G0W0+BSE run on thallium hexafluoroarsenate (TlAsF6) [R-3], +3% biaxial strain in the (11-20) plane, other dimensions held finished: lowest direct exciton binding energy = 2.833 eV, energy of the first bright exciton = 7.081 eV, RI at 589 nm (incl. excitons) = 1.556
SCAN run on PbSn2Te3 [Immm], (0 1 0)-oriented surface, 6.3 Å film finished: computed min. direct gap = 0.796 eV
HSE06+D3 run on γ′-gallium selenide [R-3m], at 2 GPa finished: (V − V0)/V0 = -6.502 %
r2SCAN run on PbCdSnSe3 [P3m1] finished: conduction-band effective mass = 0.22 m0